| compound | space group | theory | result |
|---|---|---|---|
| CsErCdSe₃ | Cmcm | PET-OMat-S (machine-learned potential) | unit cell volume 782.1 Å³; number of formula units Z 4; volume per atom 32.59 Å³ |
| ScAlWO6 | P-31c | HSE06 | unit cell volume (18 atoms) 186.9 Å³; volume per atom 10.39 Å³ |
| Na4CdZnSn2 | C2/m | MACE-MPA-0 (machine-learned potential) | unit cell volume 447.4 Å³; number of formula units Z 2 |
| Ti₆₃Fe | Fmm2 | r²SCAN | unit cell volume 4408 Å³; number of atoms in the cell 256 |
| RbLuS₂ | R3̄m | optB88-vdW | unit cell volume (hexagonal axes, Z = 3) 314.6 Å³; volume per atom 26.22 Å³ |
| Li₃MgW₂Pd₁₈ | I4mm | HISS | unit cell volume (48 atoms) 710.4 Å³ |
| CuHg₂BSe₄ | I4̄ | r2SCAN+rVV10 | unit cell volume (16 atoms) 353.4 Å³ |
| CoCu | Pm3̄m | TM | unit cell volume 21.82 Å³; number of formula units Z 1 |
| Na₂InGaTe₄ | I4̄ | r2SCAN+rVV10 | unit cell volume (16 atoms) 560.6 Å³ |
| Mg2(CH2O2N)(BO3) | P21 | r2SCAN+rVV10 | unit cell volume 309.4 Å³; number of formula units Z 2 |
| CaRuAs | P4/nmm | rVV10 | unit cell volume 123.1 Å³; number of formula units Z 2 |
| CdZnS₂ | P4̄m2 | Stillinger-Weber (force field) | unit cell volume (4 atoms) 88.63 Å³ |